Computed values

orthorhombic Ir2Rh [#71]; r2SCAN meta-GGA; unit cell volume 84.13 Å³; number of atoms in the cell 6
monoclinic In3AsSb2 [#8]; DFT (PBEsol); unit cell volume 302.9 Å³; number of formula units Z 2
beta-CdTeO3 [Pnma]; DFT (PBE); unit cell volume 1266 Å³; number of atoms in the cell 80
Ca2SiSe2S2 [Cc]; PET-OMat-S (machine-learned potential); unit cell volume 702.7 Å³; number of formula units Z 4
orthorhombic Ag2CdSiSe4 [#31]; r2SCAN meta-GGA; unit cell volume (Z = 2) 410.5 Å³
ilmenite-type ZnSnO3 [R-3]; DFT (PBEsol); unit cell volume (hexagonal axes) 342.9 Å³; number of formula units Z 6; volume per atom 11.43 Å³
tetragonal Zr2NbSb [#123]; MS-B86bl; unit cell volume 83.71 Å³; number of formula units Z 1; volume per atom 20.93 Å³
monoclinic Na2ScOsO6 [#12]; r2SCAN meta-GGA; unit cell volume (20 atoms) 232.8 Å³
fcc copper; DFT (PBEsol); unit cell volume (4 atoms) 45.35 Å³
hexagonal Mn3Co2As5 [#194]; r2SCAN meta-GGA; unit cell volume 318.6 Å³; number of formula units Z 2
monoclinic BaHfP2O8 [#12]; MACE-MPA-0 (machine-learned potential); unit cell volume (24 atoms) 372.8 Å³; volume per atom 15.53 Å³
tetragonal HfGeO4 (hafnium germanate) [#115]; DFT (PBEsol); unit cell volume 62.24 Å³; number of atoms in the cell 6
W3NbMo2Pt2 [I212121]; DFT (PBEsol); unit cell volume 495.7 Å³; number of atoms in the cell 32
monoclinic Zr2Ti2Si3Ge [#6]; DFT (PBEsol); unit cell volume 129.5 Å³; number of formula units Z 1; volume per atom 16.19 Å³
orthorhombic KMnBr3 [#62]; r2SCAN meta-GGA; unit cell volume (20 atoms) 581.2 Å³
monoclinic In3TeS2 [#12]; rVV10; unit cell volume 746.0 Å³; number of formula units Z 4
tetragonal ZrTiCu2GeSi [#107]; r2SCAN meta-GGA; unit cell volume 181.1 Å³; number of formula units Z 2
YCoC2 [Cc]; r2SCAN meta-GGA; unit cell volume 191.5 Å³; number of atoms in the cell 16
ScNbO4 [I41/a]; r2SCAN meta-GGA; unit cell volume (24 atoms) 262.3 Å³
SnO2 [P3221]; AM05; unit cell volume 159.8 Å³; number of formula units Z 3
tetragonal ScInN2 [#123]; DFT (PBE); unit cell volume 48.98 Å³; number of formula units Z 1
rhombohedral InB4NAs4 [#160]; DFT (PBEsol); unit cell volume (hexagonal axes, 30 atoms) 421.1 Å³
tetragonal Fe2CdSi [#123]; DFT (PBEsol); unit cell volume 50.32 Å³; number of atoms in the cell 4
hexagonal Gd2O3 (gadolinia) [#191]; PET-OMat-S+D3(BJ) (machine-learned potential); unit cell volume (5 atoms) 97.59 Å³